r²SCAN+rVV10 predicts that a cubic IrP$_{3}$(110)/tetragonal CuGaSe$_{2}$(110) junction has a work of separation of 1.45 J/m², a shortest distance across of 2.21 Å and an interface dipole of -0.383 eV. r²SCAN+rVV10 gives Al(001) on C40-type TaSi$_{2}$(0001) a work of separation of 3.04 J/m², a work of adhesion (at most twice the metal's surface energy) of 2.39 J/m², a contact angle of 0 degrees and a spacing of 2.11 Å. r²SCAN+rVV10 predicts that P63/mmc Zr3Al3C5(0001) on I-4 Ni3P(100), fit 2 has a work of separation of 3.27 J/m², a shortest distance across of 2.05 Å and a contact potential of -1.90 eV. r²SCAN+rVV10 predicts that I-42d ZnGeAs2(101) on P63/mmc WS2(0001) has a work of separation of 0.21 J/m², a shortest distance across of 2.98 Å and an interface dipole of 0.03 eV. r²SCAN+rVV10 gives a cubic Mg$_{3}$NF$_{3}$(100)/hexagonal BN(0001) junction a work of separation of 0.405 J/m², a shortest distance across of 1.65 Å and an interface dipole of -0.434 eV. r²SCAN+rVV10 gives a body-centered cubic Na(110)/hexagonal MoS$_{2}$(0001) junction (remark: this method failed a lab check: work of separation) a work of separation of 0.75 J/m². r²SCAN+rVV10 predicts that a trigonal PtSe$_{2}$(0001)/hexagonal V$_{2}$AlC(0001) junction has a work of separation of 2.60 J/m², a shortest distance across of 2.37 Å and a contact potential of 0.0892 eV. r²SCAN+rVV10 gives Fm-3m LiF(100) on C2/m Al2O3(100) a work of separation of 1.41 J/m², a shortest distance across of 1.97 Å and an interface dipole of -1.40 eV. r²SCAN+rVV10 predicts that a cubic ZrRh$_{3}$(111)/cubic TaIr$_{3}$(111) junction has a work of separation of 6.03 J/m², a shortest distance across of 2.69 Å and a contact potential of -0.889 eV. r²SCAN+rVV10 gives a cubic GaSb(111)A/hexagonal MoS$_{2}$(0001) junction a work of separation of 0.195 J/m², a shortest distance across of 3.14 Å and an interface dipole of -0.471 eV. r²SCAN+rVV10 predicts that Fm-3m Co2MnSi(110) on Cmc21 Bi2SiO5(110) (remark: this method failed a lab check: work of separation) has a work of separation of 1.27 J/m². r²SCAN+rVV10 gives a cubic TiN(100)/B1 LiF(100) junction (remark: this method failed a lab check: work of separation) a work of separation of 0.359 J/m². r²SCAN+rVV10 predicts that a rhombohedral AlF$_{3}$(01-12)/rhombohedral Al$_{2}$O$_{3}$(01-12) junction has a work of separation of 1.53 J/m², a shortest distance across of 1.72 Å and an interface dipole of 3.14 eV. r²SCAN+rVV10 predicts that a cubic CoSi$_{2}$(110)/CrB-type NiB(111) junction has a work of separation of 3.45 J/m², a shortest distance across of 1.98 Å and a contact potential of -0.30 eV. r²SCAN+rVV10 gives an orthorhombic PtO$_{2}$(110)/tetragonal ScVO$_{4}$(110) junction a work of separation of 1.37 J/m², a shortest distance across of 2.00 Å and an interface dipole of 0.567 eV. r²SCAN+rVV10 gives a tetragonal TiAl(001)/cubic ErNiSb(100) junction (remark: this method failed a lab check: work of separation) a work of separation of 3.11 J/m².